DFT results

When TiGeO<sub>4</sub> [Cmmm, no. 65] is calculated with rSCAN, the volume of the conventional unit cell is 119.2 Å³, the number of formula units Z is 2 and the volume per atom is 9.934 Å³.
When Tl<sub>3</sub>CuIn<sub>4</sub>Se<sub>8</sub> [P2<sub>1</sub>, no. 4] is calculated with r2SCAN+rVV10, the cell volume V is 887.7 Å³ and the number of formula units Z is 2.
We ran DFT (r2SCAN) on Hf2P [Pnnm] and found that its unit cell volume is 660.2 Å³ and its number of atoms in the cell is 36.
We ran DFT (r2SCAN) on KLa<sub>2</sub>CuTeS<sub>3</sub> [R3m, no. 160] and found that its unit cell volume (hexagonal axes) is 672.0 Å³ and its number of atoms in the cell is 24.
We ran MACE-MPA-0 (machine-learned potential) on YGa5N6 [Cm] and found that its unit cell volume (Z = 2) is 301.5 Å³.
When Cs<sub>3</sub>Tl<sub>2</sub>InCl<sub>6</sub> [C2/m, no. 12] is calculated with r2SCAN+rVV10, the volume of the conventional unit cell (Z = 2) is 873.8 Å³.
We ran DFT (r2SCAN) on beryllium carbonate [C222<sub>1</sub>, no. 20] and found that its unit cell volume (Z = 4) is 189.8 Å³.
We ran rSCAN on CaScTaCu<sub>2</sub> [I-4m2, no. 119] and found that its cell volume V is 201.8 Å³ and its number of formula units Z is 2.
When hexagonal zinc telluride [P6<sub>3</sub>mc, no. 186] is calculated with r2SCAN+rVV10, the unit-cell volume is 112.5 Å³ and the number of atoms in the cell is 4.
When Na<sub>2</sub>HgGeTe<sub>4</sub> [I-42m, no. 121] is calculated with DFT (r2SCAN), the conventional cell volume is 487.2 Å³, the number of atoms in the cell is 16 and the volume per atom is 30.45 Å³.
We ran r2SCAN+U on Cu2MgO4 [I41/amd] and found that its unit cell volume (Z = 4) is 313.0 Å³.
When Cd<sub>6</sub>ZnTe<sub>7</sub> [R3m, no. 160] is calculated with PET-OMat-S (machine-learned potential), the volume of the unit cell (hexagonal axes) is 1486 Å³ and the number of atoms in the cell is 42.